First-principles data

Zr2As (P4/nmm) was studied in mBEEF, where its cell volume equals 117.0 Å³ and its number of formula units Z equals 2.
Within r2SCAN, triclinic MgCdSi2SbP3 (P1) is found to have a cell volume (8 atoms) of 184.2 Å³ and a volume per atom of 23.03 Å³.
MoCoSi (F-43m) was studied in PBE, where its conventional cell volume (Z = 4) equals 171.0 Å³.
Within r2SCAN, orthorhombic CePd2Ga (Pnma) is found to have a volume of the unit cell (Z = 4) of 309.4 Å³ and a volume per atom of 19.34 Å³.